With r²SCAN+rVV10, we obtain for BaSn₃I₈ [No. 166] a minimum optical vibrational frequency of 12 cm-1 and a maximum phonon frequency ω_max of 150 cm-1.